When monoclinic manganese metavanadate is calculated with r2SCAN+U (remark: the magnetic order is undecided), the total magnetic moment is 5.00 μB/formula unit.
We ran r2SCAN on CrNb10VAsTe15 [Pm] (remark: the magnetic order is undecided) and found that its magnetic moment is 0.00 μB per formula unit.